First-principles data

POBr9 [P63, No. 173] | r2SCAN+D4 | density 3.42 g/cm³
LiGaAl [Cmcm] | DFT-r2SCAN | density 3.62 g/cm³ | cohesive energy 2.86 eV/atom | states at Fermi level 0.21 per eV per atom
Ni4Zn3B2 (nickel zinc boride) [C2/m, No. 12] | DFT-r2SCAN | density 8.00 g/cm³ | energy above competing phases 45 meV/atom | cohesive energy 4.16 eV/atom | states at Fermi level 0.34 per eV per atom
Rb2PtAs2 (rubidium platinum arsenide) [Cmcm, No. 63] | DFT-r2SCAN | density 5.54 g/cm³ | cohesive energy 3.20 eV/atom
intermetallic LiTiRhSn [F-43m, No. 216] | DFT-r2SCAN | density 7.48 g/cm³ | cohesive energy 4.46 eV/atom
Y2NiFeO6 [P21/c] | r2SCAN+U | density 5.88 g/cm³
Rb2TlI3 (rubidium thallium iodide) [P-3m1, No. 164] | DFT-r2SCAN | density 4.33 g/cm³ | energy above competing phases 4 meV/atom | cohesive energy 2.62 eV/atom
Be3As2 (beryllium arsenide) [P42/nmc, No. 137] | r2SCAN+rVV10 | density 3.99 g/cm³ | cohesive energy 3.73 eV/atom
KZn4As3 [P4/mmm] | r2SCAN+rVV10 | density 5.12 g/cm³ | cohesive energy 2.48 eV/atom
Tl4SnS4 [P-421c] | r2SCAN+rVV10 | density 6.53 g/cm³ | energy above competing phases 35 meV/atom | cohesive energy 3.26 eV/atom [observed: Tl4SnS4 (monoclinic): density = 6.89 g/cm³]
TaOF3 [Immm, No. 71], NM calculation | r2SCAN+rVV10 | density 6.72 g/cm³ | cohesive energy 6.11 eV/atom
Li2NiO3 [C2/m] | r2SCAN+U | density 4.24 g/cm³ | energy above competing phases -43 meV/atom
ZrBr (zirconium bromide) [C2/m, No. 12] | DFT-PBE | density 5.45 g/cm³ | energy above competing phases 148 meV/atom | cohesive energy 4.66 eV/atom | states at Fermi level 0.57 per eV per atom
FeAgCs2Cl6 double perovskite | DFT-r2SCAN | density 3.92 g/cm³ | energy above competing phases -7 meV/atom | cohesive energy 3.23 eV/atom
CdRaSbP [P4/nmm, No. 129] | DFT-PBE | density 6.71 g/cm³ | cohesive energy 2.62 eV/atom | states at Fermi level 0.12 per eV per atom
BaPdBi2 [Cmcm] | r2SCAN+rVV10 | density 9.00 g/cm³ | energy above competing phases -15 meV/atom | cohesive energy 3.70 eV/atom | states at Fermi level 0.32 per eV per atom
RbHgAuSe2 (rubidium mercury gold selenide) [Cmme, No. 67] | r2SCAN+rVV10 | density 7.32 g/cm³ | energy above competing phases 26 meV/atom | cohesive energy 2.74 eV/atom
Cu3SBr [Fmm2, No. 42] | DFT-r2SCAN | density 5.95 g/cm³ | energy above competing phases 132 meV/atom | cohesive energy 3.35 eV/atom
Cs2RbAlF6 (cesium rubidium aluminum fluoride) [Fm-3m, No. 225] | DFT-r2SCAN | density 4.44 g/cm³ | energy above competing phases -20 meV/atom | cohesive energy 4.54 eV/atom
Li4Mg4Ge3 [P-3m1] | DFT-r2SCAN | density 2.92 g/cm³ | energy above competing phases 12 meV/atom | cohesive energy 2.62 eV/atom | states at Fermi level 0.05 per eV per atom
CsMn2F6 [Fd-3m] | DFT-PBE | density 3.85 g/cm³ | energy above competing phases -36 meV/atom | cohesive energy 4.29 eV/atom | states at Fermi level 0.20 per eV per atom
K5Te3 (potassium telluride) [I4/mcm, No. 140] | DFT-PBE | density 2.85 g/cm³ | energy above competing phases 86 meV/atom | cohesive energy 2.35 eV/atom
TiZrLaLiO6 [P2/m, No. 10] | DFT-PBE | density 4.995 g/cm³ | mean distance to the nearest neighbour 2.098 Å | lattice constant a 5.456 Å | lattice constant b 4.080 Å | lattice constant c 5.689 Å | β of the conventional cell 90.87 °
Ca3NGe [Pm-3m] | DFT-PBEsol | density 3.181 g/cm³ | mean distance to the nearest neighbour 2.578 Å | lattice constant a 4.762 Å | mean distance from the Ge site to its 12 nearest neighbours 3.367 Å [observed: a = 4.757 Å (cubic antiperovskite)]